Simulation summary

Y3Ru2In (space group P4/mmm)
functional: DFT-PBEsol
unit cell volume: 127.1 Å³
number of formula units Z: 1